r2SCAN+D3(BJ) gives InB<sub>7</sub>N<sub>8</sub> in Imm2, No. 44 a unit cell volume (Z = 2) of 328.0 Å³.

r2SCAN meta-GGA predicts that K<sub>3</sub>P in P6<sub>3</sub>/mmc, No. 194 has a unit cell volume (8 atoms) of 276.3 Å³ and a volume per atom of 34.54 Å³.

PET-MAD-S 1.6 (machine-learned potential) predicts that ordered Zr<sub>0.5</sub>Ti<sub>0.5</sub>N in R-3m, No. 166 has a cell volume V (hexagonal axes) of 130.2 Å³ and a number of atoms in the cell of 12.

SevenNet-l3i5 (machine-learned potential) gives Ca2ZrTiO6 in C2/m a unit cell volume of 250.3 Å³, a number of formula units Z of 2 and a volume per atom of 12.52 Å³.

r2SCAN meta-GGA predicts that CrGe<sub>4</sub> in Im-3m, No. 229 has a cell volume V of 184.3 Å³ and a number of atoms in the cell of 10.

DFT (PBEsol) predicts that BiLi<sub>2</sub>RbCs<sub>3</sub>As in P3m1, No. 156 has a unit cell volume of 324.3 Å³ and a number of formula units Z of 1.

PET-OMAD-S (machine-learned potential) gives NbP in P63/mmc a unit cell volume of 62.25 Å³ and a number of atoms in the cell of 4.

r2SCAN meta-GGA predicts that Sn<sub>3</sub>Fe<sub>2</sub>CdCu<sub>6</sub>S<sub>12</sub> in I-4, No. 82 has a conventional cell volume of 970.1 Å³, a number of formula units Z of 2 and a volume per atom of 20.21 Å³.